[PBE+D3] gadolinium mononitride (#225): magnetic moment = 7.0 μB/formula unit
[DFT (r2SCAN)] TiPdGe (#62): magnetic moment = 0.00 μB/formula unit
[r²SCAN+rVV10] AgAlP2S6 (P-31c): magnetic moment = 0.00 μB/formula unit
[r²SCANh] Dy2AlS (#63) (remark: 4f moments left out): magnetic moment = 0.00 μB/formula unit
[DFT (LDA)] Mn3SnP (#166): magnetic moment = 0.00 μB/formula unit
[DFT-PBEsol] Ni4Cu2Ag (Amm2) (remark: another spin order may be lower): magnetic moment = 1.80 μB/formula unit
[DFT-PBE] TiVO4 (#26) (remark: other calculations of this phase find no net moment): magnetic moment = 1.00 μB/formula unit
[vdW-DF-cx] SnF (#191): magnetic moment = 0.00 μB/formula unit
[DFT (LDA)] Mn2Fe4AlIn5 (I4/mmm) (remark: another spin order may be lower): magnetic moment = 12.86 μB/formula unit
[r²SCAN+U] TiWO5 (#2): magnetic moment = 0.00 μB/formula unit
[DFT (r2SCAN)] Li5USe5 (C2/m): magnetic moment = 0.00 μB/formula unit
[hybrid DFT (HSE06)] TiCo2Pt (P4/mmm) (remark: doubtful): magnetic moment = 1.91 μB/formula unit
[r²SCAN+rVV10] AgSnSb3Te3 (#160): magnetic moment = 0.00 μB/formula unit
[rev-vdW-DF2+U+SOC] Pu2SOF2 (#115) (remark: another spin order may be lower): magnetic moment = 9.27 μB/formula unit
[r²SCANh] Mg16Ti7SiO32 (C2): magnetic moment = 0.00 μB/formula unit
[r²SCAN+SOC] barium iron tantalate (#123) (remark: not the ground state): magnetic moment = 4.70 μB/formula unit